DFT results

With r2SCAN+U, we obtain for KFeO₂ (potassium monoferrite) [R3] a unit cell volume (hexagonal axes) of 654.5 Å³ and a number of formula units Z of 9.

Calculations on SeO₂ (selenious anhydride) [P4₃2₁2] with PBE yield a volume of the conventional unit cell (Z = 4) of 199.6 Å³.

With r2SCAN+SOC, we obtain for CGePb₂ [P3m1] a unit-cell volume (12 atoms) of 297.4 Å³.

With SevenNet-l3i5+D3(BJ) (machine-learned potential), we obtain for Ba2ScO3F [P4/nmm] a volume of the conventional unit cell (14 atoms) of 237.9 Å³.

Calculations on NaNbO₆Y₂ [R3] with r2SCANh yield a volume of the conventional unit cell (hexagonal axes, 30 atoms) of 397.8 Å³ and a volume per atom of 13.26 Å³.

With r2SCAN+U, we obtain for As₂Mn₃ [P3̄m1] a cell volume V (5 atoms) of 99.20 Å³ and a volume per atom of 19.84 Å³.

With r2SCAN+rVV10, we obtain for Cd₇Sb₂Te₄ [P4₂/nmc] a volume of the conventional unit cell (26 atoms) of 855.7 Å³.

With r2SCAN+rVV10, we obtain for SeTe₇Ti₄ [Pm] a volume of the conventional unit cell (12 atoms) of 330.9 Å³.

With r2SCAN, we obtain for GaMnNiPd [F4̄3m] a cell volume (Z = 4) of 214.4 Å³.

Calculations on GaInSb₂ [P3m1] with PBEsol yield a cell volume V of 126.3 Å³ and a number of formula units Z of 1.

With LDA, we obtain for C₃Cr₂Nb₂Si [P3m1] a conventional cell volume of 170.2 Å³, a number of formula units Z of 2 and a volume per atom of 10.64 Å³.

With LDA, we obtain for InO₇ScSi₂ [C2] a conventional cell volume (Z = 2) of 252.0 Å³ and a volume per atom of 11.46 Å³.

With r2SCAN, we obtain for MgHf2N3I [P4/mmm] a cell volume of 104.9 Å³, a number of formula units Z of 1 and a volume per atom of 14.98 Å³.

With r2SCAN, we obtain for Ba₆In₂O [Fm3̄m] a volume of the conventional unit cell (36 atoms) of 1418 Å³.

With r2SCAN, we obtain for HfNiP [P6₃/mmc] a unit cell volume (6 atoms) of 86.04 Å³.

With BLYP+D3, we obtain for GeO₆Si₂ [C2] a volume of the unit cell of 228.2 Å³ and a number of atoms in the cell of 18.

Calculations on MnOsScV [F4̄3m] with PBE+rVV10L (remark: doubtful) yield a volume of the conventional unit cell (Z = 4) of 229.7 Å³ and a volume per atom of 14.36 Å³.

Calculations on YRu2NiGa4 [R-3m] with r2SCAN+rVV10 yield a unit-cell volume (hexagonal axes) of 376.1 Å³ and a number of atoms in the cell of 24.

Calculations on Cs₂MoS₄ (caesium tetrathiomolybdate) [Pnma] with r2SCAN+rVV10 yield a cell volume V (28 atoms) of 916.2 Å³.

Calculations on Ru5RhCo10 [C222] with PET-OMat-S (machine-learned potential) yield a unit-cell volume (32 atoms) of 378.0 Å³.

With PBEsol, we obtain for Ga5AsNSb3 [Cm] a unit cell volume (Z = 2) of 461.5 Å³.

With MACE-MPA-0 (machine-learned potential), we obtain for As₄Ga₈N₃Sb [P3m1] a cell volume V (16 atoms) of 312.3 Å³ and a volume per atom of 19.52 Å³.

With r2SCAN, we obtain for TiRuIr2 [P4/mmm] a volume of the unit cell (Z = 1) of 57.02 Å³.

With r2SCAN+rVV10, we obtain for Li₂S₄SnZn [Pmn2₁] a unit cell volume (Z = 2) of 336.0 Å³ and a volume per atom of 21.00 Å³.

Calculations on CaSr₃Zn₂ [P4mm] with SevenNet-0 (machine-learned potential) yield a cell volume V of 219.5 Å³ and a number of formula units Z of 1.

Calculations on FeCoNi3 [Cm] with SevenNet-l3i5 (machine-learned potential) yield a unit cell volume (Z = 2) of 109.2 Å³ and a volume per atom of 10.92 Å³.

With r2SCAN+rVV10, we obtain for In5P2Sb3 [R3m] a volume of the unit cell (hexagonal axes) of 925.7 Å³ and a number of formula units Z of 3.

With PBEsol, we obtain for Co₂LaMn [R3̄m] a cell volume (hexagonal axes) of 204.1 Å³ and a number of formula units Z of 3.

Calculations on Cr₃Ga₂Mn [Amm2] with MACE-MPA-0 (machine-learned potential) yield a unit cell volume (Z = 2) of 154.9 Å³ and a volume per atom of 12.91 Å³.

With LDA, we obtain for Cs2RbTaO8 [I-42m] a unit cell volume (24 atoms) of 399.5 Å³.

With GAM, we obtain for cubic distrontium silicide [Fm3̄m] a unit cell volume of 433.6 Å³ and a number of formula units Z of 4.

Calculations on Cd₄Se₅Sn [I4̄] with PBEsol yield a unit cell volume of 595.3 Å³ and a number of formula units Z of 2.